Computed values

According to DFT (PBEsol), Ta6WMo5 [Immm] has an elastic Debye temperature of 318.5 K.
At the DFT-LDA level, tetragonal FeCo2Ir2ZnGa2 [P4mm, #99] (m/n superlattice, m = 1, n = 1) shows an elastic Debye temperature of 408.8 K.